DFT-PBEsol run on Y4InZn (P4/mmm), on the lattice of Y4AuZn finished: min. optical phonon freq. at Γ (imag. as negative) = 70.22 cm-1
DFT-r2SCAN run on AgTi2S4 (C2/m) finished: magnetisation μ0M = 0.047 T, spin polarization P at the Fermi energy = 36 %